First-principles data

According to GGA-PBEsol, baddeleyite-type TaNO has a cell volume V of 126.9 Å³ and a number of formula units Z of 4.

According to r2SCAN+rVV10, Ag2TiV2Te6 in #12 has a cell volume V of 563.4 Å³ and a number of atoms in the cell of 22.

At the PBE+U level, Cr2Rh2O7 in Fd-3m shows a cell volume V (Z = 8) of 885.3 Å³ and a volume per atom of 10.06 Å³.

At the r²SCAN level, BaLa2O4 in #10 shows a cell volume V of 148.6 Å³ and a number of atoms in the cell of 7.

At the optB88-vdW level, m-hafnium(IV) oxide shows a cell volume V of 140.0 Å³ and a number of formula units Z of 4.

At the SevenNet-0 (machine-learned potential) level, Mn6SnGeC2 in #123 shows a cell volume V of 114.1 Å³ and a number of formula units Z of 1.

At the r²SCAN level, Pd2CuAg5 in #107 shows a cell volume V (Z = 2) of 254.6 Å³.

At the r²SCAN level, Sc2MnNi2 in #71 (remark: not the ground state) shows a cell volume V (10 atoms) of 161.8 Å³.

At the GGA-PBEsol level, Ru3NiSi2 in #115 shows a cell volume V (Z = 1) of 83.23 Å³.

At the r²SCAN level, FePt2Cu in #139 shows a cell volume V (8 atoms) of 109.4 Å³.

At the r²SCAN level, Zr8Ti in #139 shows a cell volume V (18 atoms) of 407.5 Å³.

According to r2SCAN+rVV10, SrLaZnRuO6 in Pc has a cell volume V (20 atoms) of 245.0 Å³.

According to PET-OMat-S (machine-learned potential), PtNi6Au in P4/mmm has a cell volume V (Z = 1) of 98.69 Å³ and a volume per atom of 12.34 Å³.

According to r2SCAN+rVV10, Rb2TlBiO3 in #198 has a cell volume V of 651.3 Å³ and a number of atoms in the cell of 28.

According to HSE, ScPd4Au in #216 has a cell volume V of 398.7 Å³ and a number of formula units Z of 4.

According to r²SCAN, CsYV2O7 in #160 has a cell volume V (hexagonal axes) of 658.7 Å³ and a number of atoms in the cell of 33.

According to PET-OMAD-S (machine-learned potential), ordered Mg0.5Hg0.5S in #166 has a cell volume V (hexagonal axes) of 284.0 Å³ and a number of atoms in the cell of 12.

According to PBEsol+D3(BJ), Mg4CdZnO6 in #10 has a cell volume V of 118.7 Å³, a number of atoms in the cell of 12 and a volume per atom of 9.895 Å³.

At the SevenNet-0 (machine-learned potential) level, AlSn2TaO6 in #225 shows a cell volume V (40 atoms) of 486.4 Å³.

According to GGA-PBEsol, Au3TaTe4 in #215 has a cell volume V (8 atoms) of 238.1 Å³.

According to r2SCAN+U, K2WF7 in #20 has a cell volume V (40 atoms) of 760.8 Å³.

According to PET-OMat-S (machine-learned potential), SrAg2PbCl6 in R-3 has a cell volume V (hexagonal axes, 30 atoms) of 908.3 Å³.

At the r²SCAN level, Pb4Sn4S2Te3Se3 in P2/m shows a cell volume V of 473.9 Å³ and a number of formula units Z of 1.

According to r2SCAN+D3(BJ), InScCl6 in #5 has a cell volume V of 417.9 Å³, a number of formula units Z of 2 and a volume per atom of 26.12 Å³.